Simulation summary

In the lab, bulk Ca3N2 (α, anti-bixbyite, Ia-3) shows a band gap of 1.55 eV. The (112̄0) surface of calcium nitride (Ca₃N₂) [No. 164] (9.6 Å film) was studied in HSE06 hybrid DFT, where its computed energy band gap equals 1.31 eV.

SiN₂S₂O₈F₆ [No. 12] was studied in HSE06 hybrid DFT, where its computed energy band gap equals 3.37 eV.

Within HSE06 hybrid DFT, C₁₂H₁₀BrCuN₆ [No. 2] is found to have a computed energy band gap of 2.44 eV.

Measurements on TiO2 (phase not stated) find a band gap of 3.0 eV (bulk). Within HSE06 hybrid DFT, titanium dioxide (TiO₂) [No. 62] is found to have a computed energy band gap of 4.77 eV.

V2TiSiC4 [P3m1] (+1.5% uniaxial strain along [0001]) was studied in HSE06 hybrid DFT, where its computed energy band gap equals 0.00 eV.

Within DFT-LDA, LaPdZn2Al [Imm2] is found to have a computed energy band gap of 0.00 eV.

HfMnAl [No. 38] was studied in r2SCAN meta-GGA, where its computed energy band gap equals 0.00 eV.

ordered GaSe₀.₇₅S₀.₂₅ [No. 186] (-2.4% uniaxial strain along [1-100]) was studied in HSE06+D3(BJ), where its computed energy band gap equals 1.90 eV.

As measured, CaI2 (P-3m1) has a band gap of 6.0 eV. CaI2 [P-3m1] was studied in r2SCAN+rVV10, where its computed energy band gap equals 3.90 eV.

Within r2SCAN meta-GGA, CsTeF5 [Pnma] is found to have a computed energy band gap of 5.45 eV.

Within HSE06 hybrid DFT, HgGa₄P₄Te [No. 160] is found to have a computed energy band gap of 0.37 eV.

VMnAl₂ [No. 216] was studied in HISS, where its computed energy band gap equals 0.50 eV.

Within DD-RSH-CAM, lithium disilicate (Li₂Si₂O₅) [No. 37] is found to have a computed energy band gap of 10.06 eV.

WRu₄ [No. 87] was studied in DFT-LDA, where its computed energy band gap equals 0.00 eV.

La₃MoO₆ [No. 148] was studied in HISS (remark: not the ground state), where its computed energy band gap equals 3.44 eV.

Within HSE06 hybrid DFT, Ba2Np2O7 [Imma] is found to have a computed energy band gap of 2.52 eV.

Ta₂PdSb₃ [No. 115] was studied in DFT (PBEsol), where its computed energy band gap equals 0.00 eV.

Within r2SCAN meta-GGA, In₃WN₅ [No. 4] is found to have a computed energy band gap of 1.49 eV.

K₂NaGaP₂ [No. 72] was studied in r2SCAN meta-GGA, where its computed energy band gap equals 1.84 eV.

As measured, unstrained CaTa2O6 (phase not stated) has a band gap of 4.0 eV. CaTa2O6 [P4/mmm] (on the lattice of SrTa2O6) was studied in DFT (PBEsol), where its computed energy band gap equals 2.00 eV.

KSrNb₂O₆F [No. 74] was studied in DD-r2SCANH with spin-orbit coupling, where its computed energy band gap equals 5.06 eV.

SrMgCuSn2 [I-4m2] was studied in r2SCAN meta-GGA, where its computed energy band gap equals 0.00 eV.

Within HISS+SOC, TlZn₂I₅ [No. 5] is found to have a computed energy band gap of 3.76 eV.

C₂H₁₂F₆N₆Zr [No. 2] was studied in HSE06 hybrid DFT, where its computed energy band gap equals 6.57 eV.